Computed values

formula	space group	method	result
triclinic BaFeCr2O8	P-1, #2	r²SCAN+U shifted to the HSE06 gap	computed absorption onset relative to the band gap 0.03 eV; direct absorption onset at α = 10 μm⁻¹ 1.67 eV; ideal solar cell efficiency for a 0.5 μm thick absorber with direct absorption only 18.1 %
monoclinic Rb3HgF6	P2_1/c, #14	r²SCAN shifted to the HSE06 gap	computed absorption onset relative to the band gap 0.02 eV; direct absorption onset at α = 10 μm⁻¹ 2.25 eV; α_direct at λ = 589 nm 0.00 per μm; ideal solar cell efficiency for a 0.5 μm thick absorber with direct absorption only 11.7 %
monoclinic KMnVBr6	C2/c, #15	r²SCAN+U+rVV10 shifted to the HSE06 gap	computed absorption onset relative to the band gap 0.13 eV; direct absorption onset at α = 10 μm⁻¹ 4.48 eV; α_direct at λ = 589 nm 0.00 per μm; ideal solar cell efficiency for a 0.5 μm thick absorber with direct absorption only 12.8 %
Li5TcO6	C2/m	r²SCAN shifted to the HSE06 gap	computed absorption onset relative to the band gap 0.21 eV; direct absorption onset at α = 10 μm⁻¹ 2.89 eV; α_direct at λ = 589 nm 0.00 per μm; ideal solar cell efficiency for a 0.5 μm thick absorber with direct absorption only 7.0 %
monoclinic SrBiSe3	C2/m, #12	r²SCAN+rVV10 shifted to the HSE06 gap	computed absorption onset relative to the band gap 0.05 eV; direct absorption onset at α = 10 μm⁻¹ 1.71 eV; α_direct at λ = 589 nm 29 per μm; ideal solar cell efficiency for a 0.5 μm thick absorber with direct absorption only 29.0 %
triclinic KNpH2Br8	P-1, #2	r²SCAN+rVV10 shifted to the HSE06 gap	computed absorption onset relative to the band gap 0.36 eV; direct absorption onset at α = 10 μm⁻¹ 2.52 eV; α_direct at λ = 589 nm 0.72 per μm; ideal solar cell efficiency for a 0.5 μm thick absorber with direct absorption only 16.4 %
trigonal Tl2Pd3PtS6	P-3m1, #164	r²SCAN shifted to the HSE06 gap	computed absorption onset relative to the band gap 0.44 eV; direct absorption onset at α = 10 μm⁻¹ 2.07 eV; α_direct at λ = 589 nm 12 per μm; ideal solar cell efficiency for a 0.5 μm thick absorber with direct absorption only 18.2 %
monoclinic Tl2Hg2PaI6	C2/m, #12	r²SCAN+rVV10 shifted to the HSE06 gap	computed absorption onset relative to the band gap 0.92 eV; direct absorption onset at α = 10 μm⁻¹ 4.31 eV; α_direct at λ = 589 nm 0.00 per μm; ideal solar cell efficiency for a 0.5 μm thick absorber with direct absorption only 1.2 %